crystal  symmetry  method  energy above hull [meV/atom]  cohesive energy [eV/atom]  density [g/cm³]
rhombohedral O6 Ru1 Y3  R-3, rhombohedral  DFT (r2SCAN)  61  6.71  5.92
Li2AgAsSe4  I-4  r²SCAN+rVV10  53  3.10  4.37